r2SCAN+rVV10 run on CaAg2F12 (P-4m2) finished: energy above hull = 55 meV/atom, cohesive energy = 2.76 eV/atom, density = 3.57 g/cm³
r2SCAN+rVV10 run on triclinic Be1 Cl3 Na1 (#2) finished: energy above hull = 26 meV/atom, cohesive energy = 3.66 eV/atom, density = 2.01 g/cm³
r2SCAN+rVV10 run on monoclinic Br6 Cs1 Nb1 (#15) finished: energy above hull = 0.0 meV/atom, cohesive energy = 3.38 eV/atom, density = 4.51 g/cm³
r2SCAN+U run on Ca2WMoO6 (P21/c) finished: energy above hull = 20 meV/atom, density = 6.23 g/cm³
r2SCAN+U+rVV10 run on Rb2AgMnBr5 (Cmc21) finished: energy above hull = 29 meV/atom, density = 4.36 g/cm³
r2SCAN+rVV10 run on SrZnPBr (R-3m) finished: energy above hull = 59 meV/atom, cohesive energy = 3.54 eV/atom, density = 4.28 g/cm³
r2SCAN+rVV10 run on monoclinic Br6 Cs2 La1 Rb1 (#14) finished: energy above hull = 38 meV/atom, cohesive energy = 3.69 eV/atom, density = 3.81 g/cm³
r2SCAN+U run on monoclinic Co1 Mo2 O10 Sb2 (#15) finished: energy above hull = 80 meV/atom, density = 5.40 g/cm³, formation energy with spin-orbit coupling = -1.716 eV/atom
r2SCAN+rVV10 run on monoclinic In1 Rb1 S2 (#15) finished: energy above hull = 0.0 meV/atom, cohesive energy = 3.58 eV/atom, density = 3.73 g/cm³
DFT-r2SCAN run on orthorhombic Bi2 O9 W2 (#60) finished: energy above hull = 0.0 meV/atom, cohesive energy = 5.54 eV/atom, density = 8.73 g/cm³, formation energy with spin-orbit coupling = -1.910 eV/atom
r2SCAN+U run on triclinic Ag1 Cu2 Mg1 O10 Se2 (#1) finished: energy above hull = 121 meV/atom, density = 4.48 g/cm³
DFT-r2SCAN run on Na3LiU3S8 (R-3m) finished: energy above hull = 44 meV/atom, cohesive energy = 4.68 eV/atom, density = 4.82 g/cm³, formation energy with spin-orbit coupling = -1.692 eV/atom
r2SCAN+rVV10 run on triclinic C15H17ClN2O (#2) finished: energy above hull = 143 meV/atom, cohesive energy = 4.87 eV/atom, density = 1.42 g/cm³
r2SCAN+rVV10 run on orthorhombic Ga1 Sc1 Sr2 Te5 (#36) finished: energy above hull = 16 meV/atom, cohesive energy = 4.04 eV/atom, density = 5.38 g/cm³, formation energy with spin-orbit coupling = -1.399 eV/atom
DFT-r2SCAN run on triclinic B10 Ba2 O17 (#2) finished: energy above hull = 0.0 meV/atom, cohesive energy = 6.71 eV/atom, density = 3.47 g/cm³
r2SCAN+U run on tetragonal Fe1 Mg1 O8 Se2 (#119) finished: energy above hull = 132 meV/atom, density = 4.34 g/cm³
DFT-r2SCAN run on monoclinic Cl2 Nb2 O7 Pr2 (#12) (remark: 4f levels left out) finished: energy above hull = 0.0 meV/atom, density = 5.57 g/cm³
r2SCAN+rVV10 run on KCaInCl6 (P-31c) finished: energy above hull = 9 meV/atom, cohesive energy = 3.62 eV/atom, density = 2.55 g/cm³
DFT-r2SCAN run on monoclinic F5 Li1 Ti1 (#15) finished: energy above hull = 12 meV/atom, cohesive energy = 5.06 eV/atom, density = 2.74 g/cm³
DFT-r2SCAN run on monoclinic Ag1 F3 Rb2 (#15) finished: energy above hull = 51 meV/atom, cohesive energy = 3.43 eV/atom, density = 4.29 g/cm³
r2SCAN+rVV10 run on monoclinic Ag2 Ce1 Rb2 Se4 (#12) finished: energy above hull = 0.0 meV/atom, cohesive energy = 3.82 eV/atom, density = 5.56 g/cm³
r2SCAN+rVV10 run on monoclinic C11H15CrN2O10 (#15) finished: energy above hull = 149 meV/atom, cohesive energy = 4.86 eV/atom, density = 1.84 g/cm³
DFT-r2SCAN run on Rb2B10O14(OH)4·H2O (P-1) finished: energy above hull = 0.0 meV/atom, cohesive energy = 5.78 eV/atom, density = 2.45 g/cm³
r2SCAN+rVV10 run on triclinic C11H8N4O7 (#2) finished: energy above hull = 529 meV/atom, cohesive energy = 4.90 eV/atom, density = 1.72 g/cm³
r2SCAN+rVV10 run on KNa2Sn2Cl7 (Imm2) finished: energy above hull = 70 meV/atom, cohesive energy = 3.26 eV/atom, density = 2.69 g/cm³, formation energy with spin-orbit coupling = -1.650 eV/atom
r2SCAN+rVV10 run on TlSrSBr (R3m) finished: energy above hull = 47 meV/atom, cohesive energy = 3.89 eV/atom, density = 5.26 g/cm³, formation energy with spin-orbit coupling = -1.637 eV/atom
r2SCAN+rVV10 run on ZnTa4Te4Se4 (F-43m) finished: energy above hull = 0.0 meV/atom, cohesive energy = 5.00 eV/atom, density = 8.35 g/cm³, formation energy with spin-orbit coupling = -0.694 eV/atom
DFT-r2SCAN run on zeolite SSZ-24 (SiO2) (P6/mcc) finished: energy above hull = 21 meV/atom, cohesive energy = 6.45 eV/atom, density = 1.70 g/cm³ [observed: SiO2 (hexagonal): density 2650 kg/m³ (298 K); SiO2 (phase not stated): cohesive energy 433 kcal/mol]
r2SCAN+rVV10 run on tetragonal Br4 Np1 O1 (#87) finished: energy above hull = 60 meV/atom, cohesive energy = 3.81 eV/atom, density = 5.33 g/cm³, formation energy with spin-orbit coupling = -1.575 eV/atom
DFT-r2SCAN run on trigonal Ag2 Gd1 O4 Y1 (#164) finished: energy above hull = 4 meV/atom, cohesive energy = 5.58 eV/atom, density = 6.48 g/cm³
DFT-r2SCAN run on tetragonal Co1 Ir1 Li2 Sn2 Zr2 (#115) finished: energy above hull = 8 meV/atom, cohesive energy = 4.76 eV/atom, density = 8.81 g/cm³, formation energy with spin-orbit coupling = -0.640 eV/atom
DFT-r2SCAN run on rhombohedral Cd3 O6 Pu1 (#148) finished: energy above hull = 23 meV/atom, cohesive energy = 4.16 eV/atom, density = 7.76 g/cm³, formation energy with spin-orbit coupling = -1.858 eV/atom